compound; space group; functional; interband threshold energy Eib [eV]; solar absorptance αs (opaque) [%]; visible light transmittance of a 10 nm film [%]; width of the photon-energy range with hyperbolic dispersion [eV]; average interband contribution to Im(ε) in the 800–2500 nm range
Zn2PbAs2; P-3m1; r²SCAN; 0.62; 46; 11; 0.00; 4.6
Tl6SeO12; R-3; r²SCAN; 0.30; 80; 74; 0.00; 1.2